First-principles data

Compound; Symmetry; Case; Functional; Median free path (heat carriers) [nm]; Median speed (heat carriers) [km/s]; Median lifetime (heat carriers) [ps]
thortveitite (scandium disilicate); -; T = 600 K; r²SCAN; 14; 4.2; 3.0
Sc4BCl6; Pbam, no. 55; T = 600 K; r²SCAN; 11; 2.5; 3.9